Calculated properties

* Mg₃Zn₂CdCl₆ in #12: PBEsol (remark: doubtful: it relaxed to a cell whose proportions differ from the given one's by over 8%) volume of the conventional unit cell 620.3 Å³, number of formula units Z 2
* Sc2In3Ga2N7 in I4mm: r²SCAN cell volume V (Z = 2) 322.6 Å³
* CaHgF₂I₂ in #166: PBEsol unit cell volume (hexagonal axes) 449.0 Å³, number of atoms in the cell 18
* Na₂InO₂F in #164: r²SCAN unit cell volume 73.68 Å³, number of atoms in the cell 6
* tetragonal dimanganese boride: RPBE conventional cell volume 109.4 Å³, number of atoms in the cell 12, volume per atom 9.120 Å³
* CdGa₄ON₄ in #36: r²SCAN unit-cell volume (Z = 4) 486.4 Å³
* Hg₂SSe in #186: Stillinger-Weber (force field) volume of the unit cell (8 atoms) 212.6 Å³
* copper indium diselenide (CuInSe₂) in #115: PBEsol cell volume 96.57 Å³, number of formula units Z 1
* Ir₁₀NiPt in #139: SevenNet-0 (machine-learned potential) volume of the unit cell (Z = 2) 346.8 Å³, volume per atom 14.45 Å³
* Pb₆SnTe₇ in #166: HSE06 volume of the conventional unit cell (hexagonal axes, 42 atoms) 1438 Å³
* Hf₃B₄Se in #187: r²SCAN unit cell volume (8 atoms) 96.00 Å³
* rutile-type zirconium oxide: rigid-ion Morse (force field) cell volume V (Z = 2) 76.77 Å³, volume per atom 12.79 Å³
* Sb₄Se₃Te₃ in #166: r²SCAN+D3(BJ) volume of the conventional unit cell (hexagonal axes) 891.8 Å³, number of formula units Z 3, volume per atom 29.73 Å³
* LaPd₅Sn₂ in #71: r²SCAN unit cell volume 317.0 Å³, number of formula units Z 2, volume per atom 19.81 Å³
* Cs₂KAsF₆ in #225: r²SCAN unit-cell volume 784.6 Å³, number of formula units Z 4
* rhenium diboride (ReB₂) in #166: PBEsol volume of the conventional unit cell (hexagonal axes, Z = 6) 158.5 Å³
* NaTlZnS₂ in #12: BEEF-vdW volume of the unit cell 508.7 Å³, number of formula units Z 4, volume per atom 25.43 Å³
* KNaBa₂I₆ in #146: r²SCAN+rVV10 unit cell volume (hexagonal axes) 1425 Å³, number of atoms in the cell 30, volume per atom 47.49 Å³
* Nb3Ru4Ge4 in Immm: r²SCAN conventional cell volume (Z = 2) 343.8 Å³
* TaNiGe₂ in #123: PET-OMat-S (machine-learned potential) conventional cell volume 59.57 Å³, number of atoms in the cell 4
* SnAu₂F₈ in #2: r²SCAN+D3(BJ)-ATM volume of the conventional unit cell 160.6 Å³, number of atoms in the cell 11
* Ag₃BiO₃ in #161: PBEsol cell volume V (hexagonal axes, Z = 6) 681.9 Å³
* Y₂Mn₃NiSi₄ in #115: PBEsol volume of the unit cell (Z = 1) 149.2 Å³
* La₂MoO₆ in #121: PBEsol volume of the conventional unit cell 291.6 Å³, number of formula units Z 2